Calculations on BaMgO2 [Pmma, #51] with GGA-PBEsol (remark: doubtful: the cell and its end members may not have kept one structure) yield an energy relative to the composition-weighted average of BaO and MgO in their P63/mmc forms of 489.1 meV per atom.